1. rock-salt TiN: PET-OMat-S (machine-learned potential) volume of the conventional unit cell 76.99 Å³, number of atoms in the cell 8, volume per atom 9.624 Å³
2. Zn<sub>4</sub>SeTe<sub>3</sub> in P3m1: Stillinger-Weber (force field) unit cell volume 215.3 Å³, number of formula units Z 1
3. Th(SO4)2 in I4/m: r2SCAN+rVV10 unit cell volume 332.6 Å³, number of formula units Z 2
4. CuBa<sub>2</sub>AsO in P2<sub>1</sub>/m: r2SCAN+rVV10 unit cell volume (10 atoms) 241.9 Å³
5. B2 RuTa in Pm-3m: MACE-MPA-0 (machine-learned potential) cell volume V (Z = 1) 31.79 Å³, volume per atom 15.89 Å³
6. V4Ge3Sn in R3m: PET-OMat-S (machine-learned potential) unit cell volume (hexagonal axes, 24 atoms) 447.4 Å³
7. Mg<sub>3</sub>NCl<sub>3</sub> in Pm-3m: DFT-PBEsol volume of the conventional unit cell 115.6 Å³, number of atoms in the cell 7
8. TiHf<sub>4</sub>BN<sub>4</sub> in I4/m: revTPSS conventional cell volume (20 atoms) 230.8 Å³, volume per atom 11.54 Å³